Simulation summary

Formula, Space group, Theory, Result
Zr3N4, I-43d, SevenNet-0+D3(BJ) (machine-learned potential), cell volume V 453.9 Å³; number of atoms in the cell 28
RbBaAlF₆, "F-43m, no. 216", DFT (r2SCAN), unit cell volume (Z = 4) 543.6 Å³
BaCrSb₂, "I4/mmm, no. 139", MACE-MPA-0 (machine-learned potential), cell volume 496.9 Å³; number of atoms in the cell 16
BeGeS₃, "R3m, no. 160", DFT (LDA), "cell volume (hexagonal axes, Z = 3) 262.7 Å³"